crystal, symmetry, theory, result
TaAl3, Pm-3m, WC, cell volume V (Z = 1) 62.84 Å³
AuCu4Zr, F-43m, r2SCAN meta-GGA, unit cell volume (Z = 4) 331.2 Å³
AlCu2Ni, F-43m, WC, volume of the conventional unit cell 187.2 Å³; number of formula units Z 4
Fe3Ni, Pm-3n, DFT (PBEsol), unit-cell volume 89.75 Å³; number of formula units Z 2; volume per atom 11.22 Å³